Computed values

When SrBaTe₂ (R-3m) (+1.5% [11-20] uniaxial strain) is calculated with r2SCAN, the c is 23.74 Å, the volumetric mass density is 4.856 g/cm^3, the mean nearest-neighbour distance is 3.409 Å, the shortest Ba nearest-neighbour distance is 3.500 Å, the longest Ba–X distance (X = first-shell neighbor) is 3.514 Å and the average Poisson strain is -0.425 %.
When Ge₃C (P3m1) (biaxially strained by -1.6% in the (10-10) plane) is calculated with r2SCAN, the c is 5.988 Å, the volumetric mass density is 5.703 g/cm^3, the mean nearest-neighbour distance is 2.106 Å, the shortest Ge nearest-neighbour distance is 1.987 Å, the longest Ge–X distance (X = first-shell neighbor) is 2.406 Å and the strain component in the direction normal to (10-10) is 0.997 %.